First-principles data

calcium titanium oxide (Ca2Ti3O8) (P6_3mc) by r²SCAN → Ti 3d orbital occupancy per atom 1.9, band center ε_3d − E_VBM of occupied Ti states -3.06 eV, O 2p orbital occupancy per atom 5.0, band center ε_2p − E_VBM of occupied O states -2.10 eV
NaUO3 (Pnma) by r²SCAN+U → U 6d orbital occupancy per atom 1.6, band center ε_6d − E_VBM of occupied U states -3.88 eV, U 5f orbital occupancy per atom 2.5, band center ε_5f − E_VBM of occupied U states -1.52 eV, O 2p orbital occupancy per atom 4.7, band center ε_2p − E_VBM of occupied O states -2.83 eV
Au-Ga-Bi compound Au2Ga2Bi (I4/mmm) by r²SCAN → Au 5d orbital occupancy per atom 9.6, barycentre of the filled part of the Au 5d band referenced to the Fermi energy -5.22 eV, Ga 4s orbital occupancy per atom 1.2, barycentre of the filled part of the Ga 4s band referenced to the Fermi energy -6.49 eV, Ga 4p orbital occupancy per atom 2.1, barycentre of the filled part of the Ga 4p band referenced to the Fermi energy -4.43 eV
Ba4Nb2O9 (P-3m1) by r²SCAN → Ba 5p orbital occupancy per atom 5.9, band center ε_5p − E_VBM of occupied Ba states -10.73 eV, Nb 4d orbital occupancy per atom 2.6, band center ε_4d − E_VBM of occupied Nb states -3.12 eV, O 2p orbital occupancy per atom 5.1, band center ε_2p − E_VBM of occupied O states -1.71 eV